DFT results

monoclinic GaRuFeMn [Cm]; r2SCAN; formation energy: -0.17 eV per atom